Simulation summary

With r2SCAN, we obtain for MgMoCo in P4/nmm a density ρ of 6.28 g/cm³, a decomposition energy (negative if stable) of 156 meV per atom, a cohesive energy (E_coh) of 3.87 eV per atom and a total density of states (TDOS) at EF of 0.80 per eV per atom. With r2SCAN, we obtain for GaFe6Si in P4/mmm an average net Bader charge per Fe atom of 0.04 e, an average net Bader charge per Ga atom of -0.03 e and an average net Bader charge per Si atom of -0.23 e. Calculations on clinopyroxene InNaGe2O6 with r2SCAN yield an electron effective mass for density of states calculations of 0.34 m0, an effective conduction band density of states (300 K) of 4.9e+18 cm⁻³, an energy distance from the lowest conduction band to the next of 2.78 eV, a mh* of 3.9 m0, a mh* (DOS) of 6.7 m0 and an effective valence band density of states (300 K) of 4.4e+20 cm⁻³. Calculations on Pb3SrO4 in Pm with r2SCAN+rVV10 yield a volume of 18 A^3/atom. With r2SCAN, we obtain for Zn3Ag3Mg2 in Pmmm an absorption cross section per particle volume (C_abs/V) for a small sphere immersed in water, 400 to 700 nm of 11 μm²/μm³ and an absorption cross section per particle volume (C_abs/V) for a small sphere immersed in water, 700 to 1350 nm of 2.6 μm²/μm³. With r2SCAN+U, we obtain for Eu2MnSbO7 in Imma a calculated band gap including spin-orbit coupling of 0.00 eV. With r2SCAN, we obtain for ordered Hf2Mo0.5W0.5Pb in P4/mmm (+2% biaxial strain in the (100) plane) a calculated energy band gap of 0.0 eV. With AM05, we obtain for hexagonal Ni2P a ΔHf of -0.6 eV per atom. In the lab, it shows a formation enthalpy of -44 kcal/mol (298 K). With HSE06+BSE, we obtain for K6OSeS in P-3m1 (2 + 2 superlattice) a median photon energy hν for optical transitions of 5.317 eV. With r2SCAN+rVV10, we obtain for C10H7N3O in P-1 an electron effective mass for density of states calculations of 4.7 m0, an effective conduction band density of states (300 K) of 2.6e+20 cm⁻³, an energy distance from the lowest conduction band to the next of 0.29 eV, a mh* of 5.3 m0, a mh* (DOS) of 6.9 m0 and an effective valence band density of states (300 K) of 4.5e+20 cm⁻³. With r2SCAN, we obtain for Fe6Ti5Zr in Cmmm an ωp of 3.37 eV, a root-mean-square Fermi velocity of 5.29 ×10⁵ m/s, a ρ0 × λ of 24.1 ×10⁻¹⁶ Ω m², a plasma frequency along the direction where it is lowest of 3.12 eV, a maximum plasma frequency of 3.52 eV and a ρλ product along the best axis of 22.3 ×10⁻¹⁶ Ω m². Calculations on SnYCa2O in P4/mmm with r2SCAN yield a shear elastic modulus of 49.3 GPa, a Young's modulus (Y) of 120 GPa, a Poisson's ratio of 0.21, a density ρ of 4.61 g/cm³, a bulk modulus under hydrostatic loading of 69.7 GPa and an AU of 0.06.